DFT results

Within r2SCAN+rVV10, BaInSe₂ (P2₁/c, no. 14) is found to have a mean Bader atomic volume of barium of 28.4 Å³, a mean Bader atomic volume of indium of 26.5 Å³ and a mean Bader atomic volume of selenium of 39.7 Å³.